Simulation summary

## GaRh$_{2}$Sr$_{2}$ (C2/c)
r2SCAN+rVV10 results
total magnetic moment per formula unit: 0.00 μB

## LiCu2TaSe4 (P-42m)
r²SCAN results
total magnetic moment per formula unit: 0.00 μB

## AsPd$_{2}$Te (P2$_{1}$/c)
r²SCAN results
total magnetic moment per formula unit: 0.00 μB

## Ca$_{2}$O$_{5}$Sb$_{2}$ (P2$_{1}$/m)
r²SCAN results
total magnetic moment per formula unit: 0.00 μB

## MgN$_{4}$Ti$_{4}$ (I4/mmm)
GGA-PBEsol results
total magnetic moment per formula unit: 0.00 μB

## tetragonal CeC2 (I4/mmm)
SCAN results
remark: in its own antiferromagnetic order
total magnetic moment per formula unit: 0.00 μB

## cubic O$_{2}$U
r²SCAN results
total magnetic moment per formula unit: 0.00 μB

## Fe4CoGa5 (P4/mmm)
GGA-PBEsol results
remark: another spin order may be lower
total magnetic moment per formula unit: 2.38 μB

## Ga$_{16}$Pd$_{3}$Y$_{4}$ (P4/mmm)
r²SCAN results
total magnetic moment per formula unit: 0.00 μB

## Y3S2F5 (R-3m)
r²SCAN results
total magnetic moment per formula unit: 0.00 μB

## KNi$_{4}$Se$_{3}$ (P4/mmm)
r2SCAN+rVV10 results
total magnetic moment per formula unit: 0.34 μB

## CsCu4Se3 (P4/mmm)
r²SCAN results
total magnetic moment per formula unit: 0.00 μB

## CoGa$_{2}$O$_{6}$Pt (I4$_{1}$/acd)
r2SCAN+U results
remark: the magnetic order is undecided
total magnetic moment per formula unit: 1.5 μB

## AlKO$_{6}$Si$_{2}$ (P2$_{1}$)
GGA-PBEsol results
total magnetic moment per formula unit: 0.00 μB

## LiH2PO4 (Pc)
r2SCAN+D4 results
total magnetic moment per formula unit: 0.00 μB

## CuS$_{2}$ (Pnnm)
r²SCAN results
total magnetic moment per formula unit: 0.00 μB

## O$_{3}$PbRh (Fd$\bar{3}$m)
r²SCAN results
total magnetic moment per formula unit: 0.00 μB

## CdGa$_{4}$Ge$_{3}$N$_{10}$Zn$_{2}$ (P2$_{1}$)
HSE results
total magnetic moment per formula unit: 0.00 μB

## O$_{8}$SiSn$_{6}$ (F$\bar{4}$3m)
r²SCAN results
total magnetic moment per formula unit: 0.00 μB

## Na2CuCl4 (C2/m)
r²SCAN results
total magnetic moment per formula unit: 0.00 μB

## Co$_{2}$Fe$_{4}$Mn (R$\bar{3}$m)
r²SCAN results
total magnetic moment per formula unit: 17.43 μB

## CoFe$_{4}$Ni$_{2}$ (R$\bar{3}$m)
GGA-PBE results
total magnetic moment per formula unit: 13.89 μB

## GePt$_{2}$SnTe$_{2}$ (P$\bar{1}$)
r2SCAN+rVV10 results
total magnetic moment per formula unit: 0.00 μB

## Ca$_{7}$Fe$_{2}$O$_{10}$ (R$\bar{3}$m)
r2SCAN+U+rVV10 results
total magnetic moment per formula unit: 0.00 μB